Si on N's site in PtN2S2 (C2/m) was studied in r2SCAN+rVV10 with HSE06 band edges, where its zero phonon line (hole capture at charge -1) equals 2.12 eV, its relaxation energy (hole capture at charge -1) equals 0.35 eV, its mean phonon energy (hole capture at charge -1) equals 34 meV, its lower bound on the Huang Rhys factor (hole capture at charge -1) equals 10.4, its classical barrier to nonradiative capture (hole capture at charge -1) equals 2.20 eV and its emission peak if radiative (hole capture at charge -1) equals 1.76 eV.
Sr vacancy in Sr5CaAl2O8F2 (Fmm2) (site 8d at 0.17 0 0.34) was studied in r2SCAN with HSE06 band edges (remark: further charges may be stable), where its zero phonon line (electron capture at charge -1) equals 4.46 eV, its relaxation energy (electron capture at charge -1) equals 1.44 eV, its mean phonon energy (electron capture at charge -1) equals 55 meV, its lower bound on the Huang Rhys factor (electron capture at charge -1) equals 26.2, its classical barrier to nonradiative capture (electron capture at charge -1) equals 1.58 eV and its emission peak if radiative (electron capture at charge -1) equals 3.02 eV.
Interstitial Sn in Mg2SnS4 (Pnma) was studied in r2SCAN with HSE06 band edges (remark: further charges may be stable), where its zero phonon line (hole capture at charge 0) equals 1.92 eV, its relaxation energy (hole capture at charge 0) equals 0.47 eV, its mean phonon energy (hole capture at charge 0) equals 25 meV, its lower bound on the Huang Rhys factor (hole capture at charge 0) equals 19.1, its classical barrier to nonradiative capture (hole capture at charge 0) equals 1.11 eV and its emission peak if radiative (hole capture at charge 0) equals 1.45 eV.
Within r2SCAN+rVV10 with HSE06 band edges, F_Te in BiSb3Te6 (#166) (18h position, fractional coordinates 0.16, 0.84, 0.12) (remark: further charges may be stable) is found to have a zero phonon line (electron capture at charge 0) of 0.29 eV, a relaxation energy (electron capture at charge 0) of 0.34 eV, a mean phonon energy (electron capture at charge 0) of 10 meV, a lower bound on the Huang Rhys factor (electron capture at charge 0) of 35.2 and a classical barrier to nonradiative capture (electron capture at charge 0) of 0.00 eV.
Interstitial Ba in Ba3Nb2O2(PO4)4 (P-1) was studied in r2SCAN with HSE06 band edges (remark: further charges may be stable), where its zero phonon line (hole capture at charge +1) equals 3.74 eV, its relaxation energy (hole capture at charge +1) equals 0.73 eV, its mean phonon energy (hole capture at charge +1) equals 98 meV, its lower bound on the Huang Rhys factor (hole capture at charge +1) equals 7.5 and its emission peak if radiative (hole capture at charge +1) equals 3.01 eV.
Li_Zn in ZnTiB2O6 (#14) was studied in r2SCAN with HSE06 band edges (remark: further charges may be stable), where its zero phonon line (electron capture at charge 0) equals 3.38 eV, its relaxation energy (electron capture at charge 0) equals 1.29 eV, its mean phonon energy (electron capture at charge 0) equals 82 meV, its lower bound on the Huang Rhys factor (electron capture at charge 0) equals 15.7, its classical barrier to nonradiative capture (electron capture at charge 0) equals 0.85 eV and its emission peak if radiative (electron capture at charge 0) equals 2.10 eV.
N_O in Pr4Na5Si4O16F (#82) (on the 8g position, fractional coordinates 0.05, 0.18, 0.22) was studied in r2SCAN with HSE06 band edges, where its zero phonon line (electron capture at charge 0) equals 3.65 eV.
Li_i in MoO3-II (#11) was studied in r2SCAN+rVV10 with HSE06 band edges (remark: further charges may be stable), where its zero phonon line (hole capture at charge 0) equals 2.69 eV and its mean phonon energy (hole capture at charge 0) equals 75 meV.
Within r2SCAN+rVV10 with HSE06 band edges, In_Ba in In2BaSe4 (#70) (8a site at (0.12, 0.12, 0.12)) is found to have a zero phonon line (electron capture at charge 0) of 1.36 eV, a relaxation energy (electron capture at charge 0) of 0.47 eV, a mean phonon energy (electron capture at charge 0) of 14 meV, a lower bound on the Huang Rhys factor (electron capture at charge 0) of 32.4, a classical barrier to nonradiative capture (electron capture at charge 0) of 0.43 eV and an emission peak if radiative (electron capture at charge 0) of 0.90 eV.
Te_Ta in Ta6O19Te2 (#176) was studied in r2SCAN+rVV10 with HSE06 band edges, where its zero phonon line (hole capture at charge -1) equals 2.26 eV, its relaxation energy (hole capture at charge -1) equals 0.94 eV, its mean phonon energy (hole capture at charge -1) equals 65 meV, its lower bound on the Huang Rhys factor (hole capture at charge -1) equals 14.4, its classical barrier to nonradiative capture (hole capture at charge -1) equals 0.46 eV and its emission peak if radiative (hole capture at charge -1) equals 1.32 eV.
Within r2SCAN with HSE06 band edges, Ti vacancy in TiSi2O6 (C2/c) (remark: further charges may be stable) is found to have a zero phonon line (hole capture at charge -2) of 3.61 eV and a classical barrier to nonradiative capture (hole capture at charge -2) of 0.17 eV.
Within HSE06, V_O in sapphire (Al2O3) (remark: further charges may be stable) is found to have a zero phonon line (hole capture at charge 0) of 4.06 eV, a relaxation energy (hole capture at charge 0) of 1.61 eV, a mean phonon energy (hole capture at charge 0) of 72 meV, a lower bound on the Huang Rhys factor (hole capture at charge 0) of 22.3, a classical barrier to nonradiative capture (hole capture at charge 0) of 0.93 eV and an emission peak if radiative (hole capture at charge 0) of 2.45 eV.
Within r2SCAN+rVV10 with HSE06 band edges, H_i in Mg2Na14Te9 (#147) is found to have a zero phonon line (electron capture at charge 0) of 1.60 eV and a relaxation energy (electron capture at charge 0) of 1.59 eV.
Within DD-RSH-CAM, K on Ba's site in BaIn2O4 (P21/c) (site 4e at 0.08 0.24 0.44) is found to have a zero phonon line (electron capture at charge 0) of 2.30 eV, a relaxation energy (electron capture at charge 0) of 1.39 eV, a mean phonon energy (electron capture at charge 0) of 39 meV, a lower bound on the Huang Rhys factor (electron capture at charge 0) of 35.5, a classical barrier to nonradiative capture (electron capture at charge 0) of 0.15 eV and an emission peak if radiative (electron capture at charge 0) of 0.92 eV.
Interstitial H in Ag2Zn3F8 (C2/m) was studied in r2SCAN with HSE06 band edges, where its zero phonon line (hole capture at charge -1) equals 2.57 eV, its relaxation energy (hole capture at charge -1) equals 1.02 eV, its mean phonon energy (hole capture at charge -1) equals 43 meV, its classical barrier to nonradiative capture (hole capture at charge -1) equals 0.60 eV, its emission peak if radiative (hole capture at charge -1) equals 1.56 eV and its emission width at 300 K (hole capture at charge -1) equals 0.60 eV.
Zr_La in LaSbS2Br2 (#14) (Wyckoff position 4e at (0.38, 0.62, 0.26)) was studied in r2SCAN+rVV10 with HSE06 band edges, where its zero phonon line (hole capture at charge 0) equals 2.13 eV, its relaxation energy (hole capture at charge 0) equals 0.40 eV, its mean phonon energy (hole capture at charge 0) equals 25 meV, its lower bound on the Huang Rhys factor (hole capture at charge 0) equals 15.8, its classical barrier to nonradiative capture (hole capture at charge 0) equals 1.89 eV and its emission peak if radiative (hole capture at charge 0) equals 1.73 eV.
Fe_i in Si2CN4 (#41) was studied in HSE06, where its zero phonon line (hole capture at charge 0) equals 3.39 eV, its relaxation energy (hole capture at charge 0) equals 1.38 eV, its mean phonon energy (hole capture at charge 0) equals 80 meV, its lower bound on the Huang Rhys factor (hole capture at charge 0) equals 17.3, its classical barrier to nonradiative capture (hole capture at charge 0) equals 0.73 eV and its emission peak if radiative (hole capture at charge 0) equals 2.01 eV.
Within r2SCAN with HSE06 band edges, Y_i in tetragonal YOF is found to have a zero phonon line (hole capture at charge +2) of 3.68 eV, a relaxation energy (hole capture at charge +2) of 0.94 eV, a mean phonon energy (hole capture at charge +2) of 60 meV, a lower bound on the Huang Rhys factor (hole capture at charge +2) of 15.7, a classical barrier to nonradiative capture (hole capture at charge +2) of 1.98 eV and an emission peak if radiative (hole capture at charge +2) of 2.74 eV.
Within r2SCAN with HSE06 band edges, H_i in BiAgSCl2 (#63) is found to have a zero phonon line (hole capture at charge 0) of 1.45 eV, a relaxation energy (hole capture at charge 0) of 0.85 eV, a mean phonon energy (hole capture at charge 0) of 14 meV, a lower bound on the Huang Rhys factor (hole capture at charge 0) of 61.7, a classical barrier to nonradiative capture (hole capture at charge 0) of 0.10 eV and an emission peak if radiative (hole capture at charge 0) of 0.59 eV.
Cl_O in WMg3O6 (#148) (18f site at (0.02, 0.2, 0.4)) was studied in r2SCAN with HSE06 band edges (remark: further charges may be stable), where its zero phonon line (hole capture at charge 0) equals 3.64 eV, its relaxation energy (hole capture at charge 0) equals 1.03 eV, its mean phonon energy (hole capture at charge 0) equals 77 meV, its lower bound on the Huang Rhys factor (hole capture at charge 0) equals 13.4, its classical barrier to nonradiative capture (hole capture at charge 0) equals 1.64 eV and its emission peak if radiative (hole capture at charge 0) equals 2.61 eV.
Within r2SCAN with HSE06 band edges, As_Sb in SbO5As (#19) is found to have a zero phonon line (electron capture at charge +1) of 2.88 eV, a relaxation energy (electron capture at charge +1) of 1.31 eV, a mean phonon energy (electron capture at charge +1) of 59 meV, a lower bound on the Huang Rhys factor (electron capture at charge +1) of 22.2, a classical barrier to nonradiative capture (electron capture at charge +1) of 0.47 eV and an emission peak if radiative (electron capture at charge +1) of 1.57 eV.
Within r2SCAN with HSE06 band edges, interstitial O in delafossite LaCuO2 (R-3m) (remark: further charges may be stable) is found to have a zero phonon line (hole capture at charge -1) of 2.05 eV, a relaxation energy (hole capture at charge -1) of 0.54 eV, an emission peak if radiative (hole capture at charge -1) of 1.51 eV and an emission width at 300 K (hole capture at charge -1) of 0.43 eV.
Within HSE06, Sc_i in ScY3O6 (#148) is found to have a zero phonon line (hole capture at charge +2) of 4.28 eV, a relaxation energy (hole capture at charge +2) of 1.33 eV, a mean phonon energy (hole capture at charge +2) of 52 meV, a lower bound on the Huang Rhys factor (hole capture at charge +2) of 25.7, a classical barrier to nonradiative capture (hole capture at charge +2) of 1.64 eV and an emission peak if radiative (hole capture at charge +2) of 2.95 eV.
Within r2SCAN with HSE06 band edges, interstitial C in cubic Sc2O3 (Ia-3) (remark: further charges may be stable) is found to have a zero phonon line (electron capture at charge +4) of 2.92 eV, a relaxation energy (electron capture at charge +4) of 1.65 eV, a mean phonon energy (electron capture at charge +4) of 55 meV, a lower bound on the Huang Rhys factor (electron capture at charge +4) of 30.0, a classical barrier to nonradiative capture (electron capture at charge +4) of 0.25 eV and an emission peak if radiative (electron capture at charge +4) of 1.28 eV.